Simulation summary

At the r²SCAN+rVV10 level, I-42d CuInSe2(110) covered by I-42d CuGaTe2(110) shows a work of separation of 1.04 J/m², a shortest distance across of 2.37 Å and an interface dipole of -0.11 eV.

At the PBEsol level, tetragonal RbLiMgTe2 in No. 119 shows a volume of 31 Å³ per atom.

At the r²SCAN+rVV10 level, C2/m Al2O3(100) on F-43m GaP(110) shows a work of separation of 0.335 J/m², a shortest distance across of 2.99 Å and an interface dipole of 0.385 eV.

According to r2SCAN, monoclinic Ag4InGa in No. 12 has a mean Bader charge (Ag) of -0.13 e, a mean Bader charge (In) of 0.36 e and a mean Bader charge (Ga) of 0.16 e.

At the r²SCAN + spin-orbit coupling level, holes in MgTe in F-43m shows a Seebeck coefficient at 900 K (doping 1e+18 per cm³) of 713 μV/K, a Seebeck coefficient at 900 K (doping 1e+19 per cm³) of 515 μV/K, a Seebeck coefficient at 900 K (doping 1e+20 per cm³) of 320 μV/K and a Seebeck coefficient at 900 K (doping 1e+21 per cm³) of 150 μV/K.

According to r2SCAN, orthorhombic LaYPdGa in No. 38 has a field gradient Vzz (Pd) of 14.8 ×10²¹ V/m², a field gradient's asymmetry (Pd) of 0.91, a quadrupole coupling size (Pd) of 236 MHz, a highest NQR line (Pd) of 63.3 MHz, a field gradient Vzz (Ga) of -1.38 ×10²¹ V/m² and a field gradient's asymmetry (Ga) of 0.74.

At the r²SCAN+rVV10 level, trigonal YAgCdCl6 in No. 163 shows an electron density of states mass of 0.44 m_e, an effective density of conduction states at 300 K of 7.2e+18 per cm³, a distance to the next conduction band of 0.46 eV, a hole mass of 2.7 m_e, a hole density of states mass of 9.6 m_e and an effective density of valence states at 300 K of 7.5e+20 per cm³.

According to r2SCAN, orthorhombic LiInGeO4 in No. 62 has a rms displacement at 298 K (Li, a) of 0.169 Å, a rms displacement at 298 K (Li, b) of 0.141 Å, a rms displacement at 298 K (Li, c) of 0.120 Å, a rms displacement at 298 K (In, a) of 0.065 Å, a rms displacement at 298 K (In, b) of 0.066 Å and a rms displacement at 298 K (In, c) of 0.069 Å.

According to r2SCAN, monoclinic Ca6Al2O in No. 12 has an electrons per atom (filled shells, Al 3p) of 3.7, a band centre from the Fermi level (filled shells, Al 3p) of -0.99 eV, an electrons per atom (filled shells, O 2p) of 5.4 and a band centre from the Fermi level (filled shells, O 2p) of -5.21 eV.

According to r²SCAN+rVV10, P21/m TiS3(001) covered by Imm2 Cu2GeTe3(010) (remark: this method failed a lab check: work of separation) has a work of separation of 0.27 J/m².

According to r²SCAN+U, tetragonal Li2NiZrO4 in No. 119 has a mean Bader basin volume (Li) of 2.9 Å³, a mean Bader basin volume (Ni) of 8.8 Å³, a mean Bader basin volume (Zr) of 9.7 Å³ and a mean Bader basin volume (O) of 13.1 Å³.

According to HSE06, Y3PdAg2 in P4/mmm (at 1.5 GPa) has a lowest optical phonon at the zone centre (negative if imaginary) of 58.01 cm⁻¹.